| Compound | Space group | Case | Functional | net magnetization [Bohr magnetons per atom] |
|---|---|---|---|---|
| BiCa5Zn2 | I4/mcm, tetragonal | - | DFT-r2SCAN | 0.17 |
| alpha-BiNbO4 | - | - | HSE06+D3 | 0.00 |
| CsGdTe2 | P63/mmc | - | r2SCAN+rVV10 | 0.00 |
| Al4FeMn3 | P4/mmm, tetragonal | -4.5% [001] uniaxial strain | PBEsol+SOC | 0.77 |
| CrRhZr2 | Cmmm, orthorhombic | - | BEEF-vdW | 0.22 |
| BaRb2Te4U | P2/m, monoclinic | - | r2SCAN+rVV10 | 0.00 |
| NbRuS4 | P-1, triclinic | - | r2SCAN+rVV10 | 0.00 |
| LiO6OsSr3 | R-3c, rhombohedral | - | DFT-r2SCAN | 0.00 |
| AgCo4Cu | P4/mmm, tetragonal | superlattice with a 1 + 1 repeat | DFT-PBEsol | 1.04 |
| Ag7As8CuHgO32Sr7 | P1, triclinic | - | r2SCANh | 0.00 |
| Na4Cu6ZnP16 | I-43m | - | DFT-PBEsol | 0.00 |
| BFe3 | I-42m, tetragonal | +3% isotropic strain within the (001) plane | OFR2 | 1.49 |
| AlMnV4 | C2/m, monoclinic | - | DFT-r2SCAN | 0.00 |
| In2NiSc5 | Pbam, orthorhombic | - | DFT-r2SCAN | 0.00 |
| LuO4Pu2 | Fd-3m, cubic | - | DFT-r2SCAN | 1.57 |
| Cd2HfNbO6 | R-3, rhombohedral | - | DFT-HSE06 | 0.00 |
| Al2Ca3Hf2O12Si | I4122, tetragonal | - | DFT-r2SCAN | 0.00 |
| Pd5SbTl | P4/mmm, tetragonal | - | DFT-r2SCAN | 0.00 |
| AlLi2Pt5 | Pbam, orthorhombic | - | DFT-r2SCAN | 0.00 |
| Ag3CeCs2F12 | C2, monoclinic | - | DFT-r2SCAN | 0.00 |
| LiNO3Si2 | Pc, monoclinic | - | DFT-r2SCAN | 0.00 |
| AuO2Rb | Cmcm, orthorhombic | - | DFT-r2SCAN | 0.00 |
| Al2BiSb | Pmc21, orthorhombic | - | DFT-r2SCAN | 0.00 |
| SbTe3 | C2/m | - | r2SCAN+rVV10 | 0.00 |